Calculated properties

Calculations on a-ZrO$_2$ with a crystalline Zr overlayer, with 4.5 interfacial O atoms per nm² with r2SCAN (remark: a learned potential made the glass; this method failed its lab check) yield an effective work function of 3.500 eV.
Calculations on Mo3Co on amorphous HfO2 with r2SCAN (remark: a learned potential made the glass; this method failed a lab check: effective work function on HfO₂) yield an effective work function of 3.925 eV.
Calculations on a-HfO$_2$ with a crystalline Ni$_3$Ti overlayer, with 2 interfacial O atoms per nm² with r2SCAN (remark: a learned potential made the glass; this method failed its lab check) yield an effective work function of 4.076 eV.
Calculations on crystalline Ni3W on amorphous ZrO2 with 7 O/nm² between them with r2SCAN (remark: a learned potential made the glass; this method failed its lab check) yield an effective work function of 4.736 eV.